Computed values

Within DFT-LDA, Ga2TeS [P4/mmm] is found to have a volume of 20.9 A^3/atom.
A (0001) slab of beta′-Mg9Si5 (top layer Mg3Si, then Si) was studied in r2SCAN meta-GGA, where its perpendicular relaxation of the outermost silicon atoms away from the slab's central plane equals 0.01 Å and its perpendicular relaxation of the outermost magnesium atoms away from the slab's central plane equals -0.15 Å.
N2 S2 Se1 Y4 [C2/m, monoclinic] was studied in r2SCAN meta-GGA, where its E_hull equals 19 meV per atom, its cohesive energy equals 6.01 eV atom⁻¹ and its crystal density equals 4.44 g/cm^3.
Cu1 Fe1 Hf4 [P4/mmm, tetragonal] was studied in r2SCAN meta-GGA, where its electronic density of states at the Fermi level N(EF) equals 0.71 per eV per atom.
Within r²SCAN + SOC, holes in K3 Si1 Te3 [C2/m, monoclinic] is found to have a Seebeck coefficient (1e+18 cm⁻³ doping, 600 K) of 610 uV/K, a Seebeck coefficient (1e+19 cm⁻³ doping, 600 K) of 413 uV/K, a Seebeck coefficient (1e+20 cm⁻³ doping, 600 K) of 224 uV/K and a Seebeck coefficient (1e+21 cm⁻³ doping, 600 K) of 72 uV/K.
Fe2 Ni3 Zn1 [P4/mmm, tetragonal] was studied in r2SCAN meta-GGA (remark: metallic, and in good metals electrons carry most of the heat), where its Pugh's ratio B/G equals 2.26, its longitudinal wave speed cL equals 5.82 km/s, its speed of sound (transverse waves) equals 3.07 km/s, its average sound velocity equals 3.44 km/s, its ΘD equals 456 K and its κ_min equals 1.3 W m⁻¹ K⁻¹.
Within r2SCAN meta-GGA, a (3 1 0) slab of Ag6 Al1 Li2 [P42/mnm, tetragonal] is found to have a work function of 3.71 eV.
As3 Bi1 F4 Sr4 Zn4 [I4mm, tetragonal] was studied in r2SCAN meta-GGA, where its calculated band gap Eg equals 0.78 eV.
Within r2SCAN meta-GGA, Nb1 O6 Sc1 Sn1 [P42nm, tetragonal] is found to have a highest longitudinal piezoelectric constant e of 0.58 C/m2, a longitudinal d_max of 2.2 pC/N, a largest shear piezoelectric modulus d of 4.3 pC/N, an absolute value of the hydrostatic piezoelectric charge coefficient of 2.5 pC/N, a maximum g33 over all directions of 8.9 mV m/N and a largest squared thickness coupling factor of 0.4 %.
Within r²SCAN+rVV10 with HSE06 band edges, HgI2/SnS bilayer (remark: this method failed a lab check: barrier for holes) is found to have a band offset VBM(SnS) − VBM(HgI2) of 1.304 eV.
Within r²SCAN + SOC, holes in Sc4Te5S [C2/m] (remark: The undoped crystal's own electrons and holes change the coefficient by 10 μV/K or more up to 10²¹ per cm³ at 300 K, up to 10²¹ at 600 K and up to 10²¹ at 900 K, and the second set's often at heavier doping and lower temperature too. Those values, of which some even have their sign reversed, hang on the overlap, and on giving electrons and holes the same relaxation time. r2SCAN can close a real gap) is found to have a Seebeck coefficient (1e+21 cm⁻³ doping, 600 K) of 16 uV/K.
Within r²SCAN+rVV10, the (011) surface of Rb5TlSe4 [Pmmn] is found to have a surface ionization energy of 3.81 eV.
Within DFT (PBEsol), Be6 Ni1 Zn1 [R-3m, rhombohedral] is found to have a DOS within ~0.4 eV of EF of 0.199 states/eV per atom.
Within r2SCAN meta-GGA, Rh4 Sn4 Y3 [Immm, orthorhombic] is found to have a mean Bader basin volume V_Bader of Y of 16.2 Å³, a mean Bader basin volume V_Bader of Rh of 23.2 Å³ and a mean Bader basin volume V_Bader of Sn of 23.8 Å³.
A zirconium dopant on a terbium site (Zr(Tb)) in Ba1 S4 Tb2 [Pnma, orthorhombic] (direct coordinates 0.08 0.25 0.9, Wyckoff symbol 4c) was studied in DD-RSH-CAM (remark: further charges may be stable; 4f levels left out), where its transition level ε(+/0) measured from the VBM equals 2.74 eV and its transition level ε(+/0) measured down from the CBM equals 0.30 eV.
Carbon at an interstitial site (C(i)) in amorphous O0.6Zn0.2Sn0.2 (avg. over sites) was studied in HSE06 hybrid DFT (remark: this method missed its lab check; a learned potential made the glass; only 2 of 6 sites gave a value), where its unrelaxed charge transition level from E_VBM, -1 → 0 in the -1 geometry equals 0.83 eV, its energy separation from the vertical -1 → 0 level up to the conduction band edge equals 1.62 eV, its unrelaxed charge transition level from E_VBM, -4 → -3 in the -4 geometry equals 1.29 eV and its energy separation from the vertical -4 → -3 level up to the conduction band edge equals 1.17 eV.
Ir3 La2 Ru1 Sb4 [P-4m2, tetragonal] was studied in r2SCAN meta-GGA, where its N_5d(EF) of La in states/(eV·La atom) equals 0.80, its N_4f(EF) of La in states/(eV·La atom) equals 0.12, its N_4d(EF) of Ru in states/(eV·Ru atom) equals 0.69, its N_5d(EF) of Ir in states/(eV·Ir atom) equals 0.38, its N_5s(EF) of Sb in states/(eV·Sb atom) equals 0.055 and its N_5p(EF) of Sb in states/(eV·Sb atom) equals 0.26.
Within r²SCAN with HSE06 band edges, hydrogen at an interstitial site (H(i)) in Al4 Ca1 S7 [Pmn21, orthorhombic] (at the defect's most favorable μ limit) is found to have a defect formation energy at the valence band maximum (q = +1) of -0.70 eV and a defect formation energy at the valence band maximum (q = -1) of 4.21 eV.
O1 Sc3 Zn3 [Fd-3m, cubic] was studied in r2SCAN meta-GGA, where its electronic density of states at the Fermi level N(EF) equals 0.51 per eV per atom.
Within SevenNet-0 (machine-learned potential), MgCu4P2 [P42/mnm] (-0.8% biaxial strain in the (001) plane) is found to have a frequency of the lowest Γ-point optical mode (negative values denote imaginary frequencies) of 70.80 cm^-1.
Within the Boltzmann equation for a metal (r²SCAN, scaled by Ziman's formula, with PBEsol's spin-orbit correction), Sb3 Sc4 Se1 [Cmmm, orthorhombic] is found to have a phonon contribution to the electrical resistivity at 77 K (Ziman formula) of 3.07 micro-ohm cm.
Fe4 Ga1 V3 [R-3m, rhombohedral] was studied in r2SCAN meta-GGA, where its ε2^inter(3 eV) equals 22 and its ε2^inter(5 eV) equals 8.8.
Sn1 Te5 Y5 [C2/m, monoclinic] was studied in r²SCAN+rVV10, where its stiffness coefficient c46 equals -0.1 GPa.
Within r2SCAN meta-GGA, an indium dopant on a germanium site (In(Ge)) in Ge1 Mo1 O8 Y2 [I-4, tetragonal] (substitution level 1/4) is found to have a cell parameter a of 5.136 Å, a cell parameter along the c axis of 11.08 Å, an average distance from the dopant site to its 4 nearest neighbors of 2.046 Å and a relative change in volume per atom of 2.057 %.